Simulation summary

Task: estimate the r²SCAN result for Zr5Pt [Cm].
Answer: states at the Fermi level per eV per atom of its element (Zr 4d) 1.16 and states at the Fermi level per eV per atom of its element (Pt 5d) 0.27

Q: What does HISS give for InAlAsSb [R3m]?
A: The volume is 28.4 Å³ per atom.

Q: What does r²SCAN give for MgZn2Se3 [Cc]?
A: The volume is 23.9 Å³ per atom.

Q: What does r2SCAN+rVV10 give for C6H11BrN2O [P-1]?
A: The nearest neighbours (H–O) is 0.97 Å, the nearest neighbours (H–N) is 1.02 Å, the nearest neighbours (C–H) is 1.08 Å, the nearest neighbours (C–N) is 1.33 Å, the nearest neighbours (C–C) is 1.36 Å and the nearest neighbours (H–Br) is 2.35 Å.

Q: What does r2SCAN+U and HSE06 give for MgFe(SeO4)2 [I-4m2]?
A: The electronic permittivity is 3.14, the ionic permittivity is 7.79, the refractive index is 1.77, the birefringence is 0.116, the reflectance below the gap is 0.077 and the electronic polarisability is 13.9 Å³ per formula unit.

Q: What does r2SCAN+rVV10 shifted to the HSE06 gap give for Ga2Te3 [C2/m]?
A: The computed onset above band gap is 0.20 eV, the onset of direct absorption at 10 per μm is 1.80 eV, the direct absorption at 589 nm is 17 per μm and the efficiency of an ideal solar cell 0.5 μm thick by direct absorption is 18.2 %.

Task: estimate the r²SCAN result for SmCrB4 [Pbam].
Answer: elastic constant (C44) 209 GPa, elastic constant (C55) 207 GPa and elastic constant (C66) 212 GPa

Task: estimate the HISS result for CsCuF5 [C2/m] (on the lattice of CsAgF5) (remark: doubtful).
Answer: density of states within about 0.2 eV of the Fermi level 0.078 states/eV per atom

Task: estimate the r2SCAN+U result for Y2V3O9 [P21].
Answer: bulk modulus 162 GPa

Task: estimate the r2SCAN+rVV10 result for CsTlGeOS2 [C2/m].
Answer: mean Bader charge (Cs) 0.83 e, mean Bader charge (Tl) 0.58 e, mean Bader charge (Ge) 1.83 e, mean Bader charge (O) -1.29 e and mean Bader charge (S) -0.98 e

Task: estimate the r²SCAN result for BaSrLaBiO6 [P-1].
Answer: shear modulus 50.6 GPa, Young's modulus 133 GPa, Poisson ratio 0.31, density 6.73 g/cm³, hydrostatic bulk modulus 116 GPa and universal anisotropy index 0.27

Task: estimate the r²SCAN result for ZrMoMn4 [F-43m].
Answer: quadrupole coupling size (Mo) 0.659 MHz, highest NQR line (Mo) 0.185 MHz, field gradient Vzz (Mn) 1.56 ×10²¹ V/m², field gradient's asymmetry (Mn) 0.89, quadrupole coupling size (Mn) 12.4 MHz and highest NQR line (Mn) 3.35 MHz